First-principles data

Calculations on orthorhombic BaAu<sub>3</sub>Bi<sub>3</sub> (Pmmn) with GGA-PBEsol yield a unit-cell volume (14 atoms) of 377.9 Å³.